Computed values

| Formula | Space group | System | Functional | Result | expt. |
|---|---|---|---|---|---|
| Ni₂W | Immm, orthorhombic | - | PBEsol | frequency of the lowest Γ-point optical mode (negative values denote imaginary frequencies) 144.3 cm^-1; orientation-averaged linear thermal expansion coefficient α_L(300 K) 7.533 ppm/°C; overall Grueneisen parameter (T = 300 K) 1.927; isobaric heat capacity C_p at T = 300 K 71.76 J/(mol K); entropy at 298.15 K 90.15 J/(mol K) | - |
| SnAgLa | F4̄3m, cubic | - | r2SCAN | frequency of the lowest Γ-point optical mode (negative values denote imaginary frequencies) 117.8 cm^-1; orientation-averaged linear thermal expansion coefficient α_L(300 K) 12.72 ppm/°C; overall Grueneisen parameter (T = 300 K) 1.758; isobaric heat capacity C_p at T = 300 K 74.88 J/(mol K); entropy at 298.15 K 132.54 J/(mol K) | - |
| GaSiP | R3m, rhombohedral | - | PBEsol | frequency of the lowest Γ-point optical mode (negative values denote imaginary frequencies) 70.37 cm^-1; orientation-averaged linear thermal expansion coefficient α_L(300 K) 4.460 ppm/°C; linear thermal expansion coefficient perpendicular to the c axis at 300 K 4.441 ppm/°C; α_c at 300 K 4.500 ppm/°C; overall Grueneisen parameter (T = 300 K) 0.658; isobaric heat capacity C_p at T = 300 K 63.78 J/(mol K) | - |
| Al₂CaS₄ | I422, tetragonal | - | PET-OMAD-S (machine-learned potential) | frequency of the lowest Γ-point optical mode (negative values denote imaginary frequencies) 75.52 cm^-1; orientation-averaged linear thermal expansion coefficient α_L(300 K) 18.00 ppm/°C; linear thermal expansion coefficient perpendicular to the c axis at 300 K 22.17 ppm/°C; α_c at 300 K 9.653 ppm/°C; overall Grueneisen parameter (T = 300 K) 1.255; isobaric heat capacity C_p at T = 300 K 155.19 J/(mol K) | - |
| ordered AgGa₀.₅In₀.₅S₂ | I4̄, tetragonal | - | PBEsol | frequency of the lowest Γ-point optical mode (negative values denote imaginary frequencies) 32.32 cm^-1; orientation-averaged linear thermal expansion coefficient α_L(300 K) 4.282 ppm/°C; overall Grueneisen parameter (T = 300 K) 0.509; isobaric heat capacity C_p at T = 300 K 91.88 J/(mol K); entropy at 298.15 K 142.44 J/(mol K) | - |
| marcasite-type NiSb₂ | - | - | PET-OMAD-S (machine-learned potential) | frequency of the lowest Γ-point optical mode (negative values denote imaginary frequencies) 83.70 cm^-1; orientation-averaged linear thermal expansion coefficient α_L(300 K) 14.37 ppm/°C; overall Grueneisen parameter (T = 300 K) 2.053; isobaric heat capacity C_p at T = 300 K 73.35 J/(mol K); entropy at 298.15 K 110.82 J/(mol K) | - |
| CaWO4 | P2/c | - | PET-OMAD-S (machine-learned potential) | frequency of the lowest Γ-point optical mode (negative values denote imaginary frequencies) 79.71 cm^-1; orientation-averaged linear thermal expansion coefficient α_L(300 K) 6.715 ppm/°C; overall Grueneisen parameter (T = 300 K) 0.532; isobaric heat capacity C_p at T = 300 K 113.70 J/(mol K); entropy at 298.15 K 123.24 J/(mol K) | CaWO4 (scheelite, I41/a): linear thermal expansion coefficient = 14.1 10⁻⁶/K (polycrystal, 298 to 1123 K, dilatometry), heat capacity = 116 J/(mol K) (292 to 323 K); CaWO4 (tetragonal, I41/a): Grüneisen parameter = 1.177 (293 K, Hill average of single-crystal elastic constants), standard entropy = 126.3 J/(mol K) (298 K) |
| ZrTaC₂ | Pmmn, orthorhombic | - | PBEsol | frequency of the lowest Γ-point optical mode (negative values denote imaginary frequencies) 120.2 cm^-1; orientation-averaged linear thermal expansion coefficient α_L(300 K) 5.541 ppm/°C; overall Grueneisen parameter (T = 300 K) 1.814; isobaric heat capacity C_p at T = 300 K 75.52 J/(mol K); entropy at 298.15 K 74.48 J/(mol K) | - |
| Al₄Pt | I4/mmm, tetragonal | - | PBEsol | frequency of the lowest Γ-point optical mode (negative values denote imaginary frequencies) 72.69 cm^-1; orientation-averaged linear thermal expansion coefficient α_L(300 K) 16.28 ppm/°C; linear thermal expansion coefficient perpendicular to the c axis at 300 K 16.52 ppm/°C; α_c at 300 K 15.80 ppm/°C; overall Grueneisen parameter (T = 300 K) 2.193; isobaric heat capacity C_p at T = 300 K 119.05 J/(mol K) | - |
| GaMg₃ | Pm3̄m, cubic | - | PBEsol | frequency of the lowest Γ-point optical mode (negative values denote imaginary frequencies) 135.5 cm^-1; orientation-averaged linear thermal expansion coefficient α_L(300 K) 26.05 ppm/°C; overall Grueneisen parameter (T = 300 K) 1.775; isobaric heat capacity C_p at T = 300 K 99.28 J/(mol K); entropy at 298.15 K 137.48 J/(mol K) | - |
| Al₂InP₂N | Imm2, orthorhombic | - | PBEsol | frequency of the lowest Γ-point optical mode (negative values denote imaginary frequencies) 121.6 cm^-1; orientation-averaged linear thermal expansion coefficient α_L(300 K) 3.991 ppm/°C; overall Grueneisen parameter (T = 300 K) 0.652; isobaric heat capacity C_p at T = 300 K 120.66 J/(mol K); entropy at 298.15 K 129.96 J/(mol K) | - |
| ordered Si₀.₅Sn₀.₅ | I2₁2₁2₁, orthorhombic | - | PBEsol | frequency of the lowest Γ-point optical mode (negative values denote imaginary frequencies) 54.69 cm^-1; orientation-averaged linear thermal expansion coefficient α_L(300 K) 3.594 ppm/°C; overall Grueneisen parameter (T = 300 K) 0.478; isobaric heat capacity C_p at T = 300 K 22.42 J/(mol K); entropy at 298.15 K 31.87 J/(mol K) | - |
| PbSiS4 | I-4 | - | PET-OMAD-S (machine-learned potential) | frequency of the lowest Γ-point optical mode (negative values denote imaginary frequencies) 73.96 cm^-1; orientation-averaged linear thermal expansion coefficient α_L(300 K) 8.420 ppm/°C; overall Grueneisen parameter (T = 300 K) 0.232; isobaric heat capacity C_p at T = 300 K 131.58 J/(mol K); entropy at 298.15 K 195.54 J/(mol K) | - |
| YSc₂N₃ | P3̄m1, trigonal | - | PET-OMAD-S (machine-learned potential) | frequency of the lowest Γ-point optical mode (negative values denote imaginary frequencies) 151.9 cm^-1; orientation-averaged linear thermal expansion coefficient α_L(300 K) 8.839 ppm/°C; linear thermal expansion coefficient perpendicular to the c axis at 300 K 10.57 ppm/°C; α_c at 300 K 5.383 ppm/°C; overall Grueneisen parameter (T = 300 K) 1.860; isobaric heat capacity C_p at T = 300 K 118.92 J/(mol K) | - |
| AlIrRuTa | Pmmm, orthorhombic | - | PBEsol | frequency of the lowest Γ-point optical mode (negative values denote imaginary frequencies) 87.92 cm^-1; orientation-averaged linear thermal expansion coefficient α_L(300 K) 7.724 ppm/°C; overall Grueneisen parameter (T = 300 K) 2.270; isobaric heat capacity C_p at T = 300 K 95.80 J/(mol K); entropy at 298.15 K 134.96 J/(mol K) | - |
| ZnKSb | P4/nmm, tetragonal | - | PBEsol | frequency of the lowest Γ-point optical mode (negative values denote imaginary frequencies) 32.21 cm^-1; orientation-averaged linear thermal expansion coefficient α_L(300 K) 24.90 ppm/°C; linear thermal expansion coefficient perpendicular to the c axis at 300 K 22.22 ppm/°C; α_c at 300 K 30.26 ppm/°C; overall Grueneisen parameter (T = 300 K) 1.303; isobaric heat capacity C_p at T = 300 K 75.15 J/(mol K) | - |
| Al₅Cu | C2/m, monoclinic | - | PBEsol | frequency of the lowest Γ-point optical mode (negative values denote imaginary frequencies) 100.7 cm^-1; orientation-averaged linear thermal expansion coefficient α_L(300 K) 19.90 ppm/°C; overall Grueneisen parameter (T = 300 K) 2.244; isobaric heat capacity C_p at T = 300 K 143.88 J/(mol K); entropy at 298.15 K 176.64 J/(mol K) | - |
| Mg₅CaAs₄ | P3̄m1, trigonal | - | r2SCAN | frequency of the lowest Γ-point optical mode (negative values denote imaginary frequencies) 63.23 cm^-1; orientation-averaged linear thermal expansion coefficient α_L(300 K) 15.48 ppm/°C; overall Grueneisen parameter (T = 300 K) 1.532; isobaric heat capacity C_p at T = 300 K 235.7 J/(mol K); entropy at 298.15 K 312.2 J/(mol K) | - |
| ZrO₂ | P4₂/nmc, tetragonal | - | r2SCAN | frequency of the lowest Γ-point optical mode (negative values denote imaginary frequencies) 103.3 cm^-1; orientation-averaged linear thermal expansion coefficient α_L(300 K) 10.14 ppm/°C; linear thermal expansion coefficient perpendicular to the c axis at 300 K 8.626 ppm/°C; α_c at 300 K 13.18 ppm/°C; overall Grueneisen parameter (T = 300 K) 2.019; isobaric heat capacity C_p at T = 300 K 57.60 J/(mol K) | linear thermal expansion coefficient = 10 10⁻⁶/K (tetragonal, ceramic, yttria-stabilised (Y-TZP)), linear thermal expansion coefficient = 11.4 10⁻⁶/K (tetragonal, along c, yttria-stabilised), heat capacity = 51.6 J/(mol K) (tetragonal, ceramic, 298 K) |
| NbRhAl2 | P4/mmm | - | PBEsol | frequency of the lowest Γ-point optical mode (negative values denote imaginary frequencies) 143.2 cm^-1; orientation-averaged linear thermal expansion coefficient α_L(300 K) 8.143 ppm/°C; overall Grueneisen parameter (T = 300 K) 1.697; isobaric heat capacity C_p at T = 300 K 91.16 J/(mol K); entropy at 298.15 K 102.64 J/(mol K) | - |
| Zr₂CN₄ | P3̄m1, trigonal | - | r2SCAN | frequency of the lowest Γ-point optical mode (negative values denote imaginary frequencies) 150.5 cm^-1; orientation-averaged linear thermal expansion coefficient α_L(300 K) 6.036 ppm/°C; linear thermal expansion coefficient perpendicular to the c axis at 300 K 6.569 ppm/°C; α_c at 300 K 4.970 ppm/°C; overall Grueneisen parameter (T = 300 K) 1.376; isobaric heat capacity C_p at T = 300 K 119.56 J/(mol K) | - |
| GaBa₂SbO₆ | Fm3̄m, cubic | - | r2SCAN | frequency of the lowest Γ-point optical mode (negative values denote imaginary frequencies) 134.5 cm^-1; orientation-averaged linear thermal expansion coefficient α_L(300 K) 10.00 ppm/°C; overall Grueneisen parameter (T = 300 K) 1.860; isobaric heat capacity C_p at T = 300 K 207.5 J/(mol K); entropy at 298.15 K 220.0 J/(mol K) | - |
| SnCu₂MgTe₄ | I4̄2m, tetragonal | - | PET-OMAD-S (machine-learned potential) | frequency of the lowest Γ-point optical mode (negative values denote imaginary frequencies) 40.94 cm^-1; orientation-averaged linear thermal expansion coefficient α_L(300 K) 6.489 ppm/°C; overall Grueneisen parameter (T = 300 K) 0.664; isobaric heat capacity C_p at T = 300 K 192.64 J/(mol K); entropy at 298.15 K 339.68 J/(mol K) | - |
| BVO₄ | I4₁/amd, tetragonal | - | PBEsol | frequency of the lowest Γ-point optical mode (negative values denote imaginary frequencies) 136.8 cm^-1; orientation-averaged linear thermal expansion coefficient α_L(300 K) 3.963 ppm/°C; linear thermal expansion coefficient perpendicular to the c axis at 300 K 4.282 ppm/°C; α_c at 300 K 3.325 ppm/°C; overall Grueneisen parameter (T = 300 K) 1.026; isobaric heat capacity C_p at T = 300 K 89.34 J/(mol K) | - |
| PtW | Pmma, orthorhombic | - | PBEsol | frequency of the lowest Γ-point optical mode (negative values denote imaginary frequencies) 90.62 cm^-1; orientation-averaged linear thermal expansion coefficient α_L(300 K) 6.124 ppm/°C; overall Grueneisen parameter (T = 300 K) 2.258; isobaric heat capacity C_p at T = 300 K 49.32 J/(mol K); entropy at 298.15 K 71.12 J/(mol K) | - |
| Al₅InN₆ | P31m, trigonal | - | PBEsol | frequency of the lowest Γ-point optical mode (negative values denote imaginary frequencies) 168.5 cm^-1; orientation-averaged linear thermal expansion coefficient α_L(300 K) 3.320 ppm/°C; overall Grueneisen parameter (T = 300 K) 0.792; isobaric heat capacity C_p at T = 300 K 193.3 J/(mol K); entropy at 298.15 K 145.9 J/(mol K) | - |
| InIr₂Sc | Fm3̄m, cubic | - | LDA | frequency of the lowest Γ-point optical mode (negative values denote imaginary frequencies) 140.1 cm^-1; orientation-averaged linear thermal expansion coefficient α_L(300 K) 8.010 ppm/°C; overall Grueneisen parameter (T = 300 K) 2.059; isobaric heat capacity C_p at T = 300 K 95.92 J/(mol K); entropy at 298.15 K 136.28 J/(mol K) | - |
| ordered Cd₀.₅Zn₀.₅Se₀.₅Te₀.₅ | R3m, rhombohedral | - | PBEsol | frequency of the lowest Γ-point optical mode (negative values denote imaginary frequencies) 38.14 cm^-1; orientation-averaged linear thermal expansion coefficient α_L(300 K) 6.770 ppm/°C; overall Grueneisen parameter (T = 300 K) 0.733; isobaric heat capacity C_p at T = 300 K 48.30 J/(mol K); entropy at 298.15 K 83.26 J/(mol K) | - |
| ordered In₀.₂₅Ga₀.₂₅Al₀.₅Sb | P4̄m2, tetragonal | - | r2SCAN | frequency of the lowest Γ-point optical mode (negative values denote imaginary frequencies) 41.40 cm^-1; orientation-averaged linear thermal expansion coefficient α_L(300 K) 5.251 ppm/°C; overall Grueneisen parameter (T = 300 K) 0.677; isobaric heat capacity C_p at T = 300 K 46.88 J/(mol K); entropy at 298.15 K 72.88 J/(mol K) | - |
| RuMoWV | F4̄3m, cubic | - | PBEsol | frequency of the lowest Γ-point optical mode (negative values denote imaginary frequencies) 136.0 cm^-1; orientation-averaged linear thermal expansion coefficient α_L(300 K) 6.353 ppm/°C; overall Grueneisen parameter (T = 300 K) 1.970; isobaric heat capacity C_p at T = 300 K 97.32 J/(mol K); entropy at 298.15 K 127.12 J/(mol K) | - |
| Mg₂BaP₂ | Fddd, orthorhombic | - | PBEsol | frequency of the lowest Γ-point optical mode (negative values denote imaginary frequencies) 38.29 cm^-1; orientation-averaged linear thermal expansion coefficient α_L(300 K) 12.04 ppm/°C; overall Grueneisen parameter (T = 300 K) 1.256; isobaric heat capacity C_p at T = 300 K 114.90 J/(mol K); entropy at 298.15 K 156.65 J/(mol K) | - |
| marcasite-type FeSe₂ | - | 2 GPa | r2SCAN | frequency of the lowest Γ-point optical mode (negative values denote imaginary frequencies) 153.8 cm^-1; orientation-averaged linear thermal expansion coefficient α_L(300 K) 8.349 ppm/°C; overall Grueneisen parameter (T = 300 K) 1.473; isobaric heat capacity C_p at T = 300 K 68.22 J/(mol K); entropy at 298.15 K 76.05 J/(mol K) | FeSe2 (Pnnm) at ambient pressure: heat capacity = 72.9 J/(mol K) (298 K), standard entropy = 86.82 J/(mol K) (298 K) |